Calculations on ScNiRh2 (space group P4/mmm) with r2SCAN yield a real part of the dielectric constant at a wavelength of 633 nm of -6.5 and an imaginary part of the dielectric function at 633 nm of 18.
Calculations on intermetallic La6RuIr2Pd (space group R3, No. 146) with r2SCAN yield a real part of the dielectric constant at a wavelength of 633 nm of 4.0 and an imaginary part of the dielectric function at 633 nm of 18.
Calculations on the scandium nickel silicide ScNi3Si2 (space group P6/mmm, No. 191) with r2SCAN yield a real part of the dielectric constant at a wavelength of 633 nm of 1.0 and an imaginary part of the dielectric function at 633 nm of 13.
With r2SCAN, we obtain for intermetallic LaCu2GaSn (space group P4/nmm, No. 129) a real part of the dielectric constant at a wavelength of 633 nm of -1.6 and an imaginary part of the dielectric function at 633 nm of 14.
With r2SCAN, we obtain for intermetallic PdAu2Zn (space group P4/mmm, No. 123) a real part of the dielectric constant at a wavelength of 633 nm of -11 and an imaginary part of the dielectric function at 633 nm of 23.
With r2SCAN, we obtain for the calcium iridium silicide CaIr2Si2 (space group I4/mmm, No. 139) a real part of the dielectric constant at a wavelength of 633 nm of 3.4 and an imaginary part of the dielectric function at 633 nm of 15.
Calculations on Ca3Pd3Cu2 (space group Cmcm) with r2SCAN yield a real part of the dielectric constant at a wavelength of 633 nm of -4.1 and an imaginary part of the dielectric function at 633 nm of 12.
With r2SCAN, we obtain for Na3AgGe (space group Cmcm) a real part of the dielectric constant at a wavelength of 633 nm of -3.1 and an imaginary part of the dielectric function at 633 nm of 21.